Compound & Symmetry & Theory & Maximum phonon energy [meV] \\
\hline
IrGe & Pnma & PBEsol + SOC & 32 \\
Nb$_{3}$B$_{3}$C & Cmcm & r2SCAN meta-GGA & 97 \\
titanium monosulphide (TiS) & P6$_{3}$/mmc & r2SCAN meta-GGA & 47 \\